| Formula | Symmetry | Theory | Remark | Net magnetic moment per formula unit [μB] |
|---|---|---|---|---|
| H₃IO₃·H₂O | #4 | r²SCAN+D4 | - | 0.00 |
| PbBi₂O₆ | #162 | DFT-r2SCAN | - | 0.00 |
| Eu₂ZnCu₃Ga₄ | #8 | DFT-r2SCAN | another spin order may be lower | 14.01 |
| PbSe₃ | #11 | r²SCAN+rVV10 | - | 0.00 |
| TeO₂ | #113 | HSE06+D3 | - | 0.00 |
| CoNi | C2/m | PBEsol+SOC | - | 2.33 |
| As₂Te₃O₁₁ | #2 | r²SCAN+D4 | - | 0.00 |
| BaSnGe | P3m1 | DFT-r2SCAN | - | 0.00 |